Calculated properties

1. titanium copper phosphide (Ti₅CuP₃) [Amm2, #38]: r2SCAN cell volume V 253.6 Å³, number of formula units Z 2
2. intermetallic MoNiAl₂ [Fm3̄m, #225]: r2SCAN cell volume V 215.5 Å³, number of atoms in the cell 16
3. indium gallium aluminum phosphide (InGaAl₂P₄) [Pmm2, #25]: PBEsol cell volume V 171.8 Å³, number of formula units Z 1
4. calcium germanide (CaGe₃) [I4/mmm, #139]: r2SCAN+rVV10 cell volume V 654.7 Å³, number of atoms in the cell 32
5. GeSb₂S₂Te₂ [R3m, #160]: LDA cell volume V (hexagonal axes, Z = 3) 524.0 Å³
6. intermetallic Zr₆IrIn₂ [P6̄2m, #189]: r2SCAN cell volume V (9 atoms) 199.5 Å³
7. V2FeGe [Ama2]: r2SCAN cell volume V 203.5 Å³, number of formula units Z 4, volume per atom 12.72 Å³
8. GdRu4Sn4Sb2 [I-42m]: r2SCAN cell volume V (Z = 2) 462.7 Å³